First-principles data

YNiGa3 (#62) was studied in r²SCAN, where its volume of the unit cell (20 atoms) equals 341.2 Å³ and its volume per atom equals 17.06 Å³.